Values from experiment

When Co2Nb (Fd-3m, MgCu2 type) is measured, the Sommerfeld coefficient is 19 mJ/(mol K²).
When YbGa1.18Si0.82 (P6/mmm, polycrystal, AlB2 type, normal state) is measured, the Sommerfeld coefficient is 8.1 mJ/(mol K²).
Researchers measured CeNi2Si2 and found that its Sommerfeld coefficient is 33 mJ/(mol K²).
Researchers measured YbAs (zero field, antiferromagnetic state, below 1 K) and found that its Sommerfeld coefficient is 270 mJ/(mol K²).